DFT results

| crystal | symmetry | case | method | remark | result |
|---|---|---|---|---|---|
| Y2SSeH2 | P-3m1 | neutral Se-on-S antisite, 54-atom cell | HSE06 | - | theoretical widest gap near the Fermi level 2.758 eV; theoretical gap between filled and empty levels 2.758 eV |
| a-Hf0.59Sc0.17Zr0.15Si0.09Ox | - | - | r2SCAN+rVV10 | a learned potential made the glass; this method failed its lab check; its conductivities tend to be low | Allen-Feldman thermal conductivity at 300 K 0.830 W/(m K); thermal diffusivity at 300 K 0.335 mm²/s |
| Aurivillius-phase Ca2Bi4Ti5O18 | - | - | r2SCAN | - | nearest neighbours (Ti–O) 1.76 Å; nearest neighbours (Bi–O) 2.19 Å; nearest neighbours (Ca–O) 2.34 Å |
| AuZrTe2 | Amm2, #38 | - | r2SCAN+rVV10 | - | states at Fermi level with spin-orbit coupling 0.32 per eV per atom |